formula & space group & functional & share of the equilibrium shape on {100} [%] \\
\hline
monoclinic AlSc12Se16 & P2/m & r²SCAN & 0.0 \\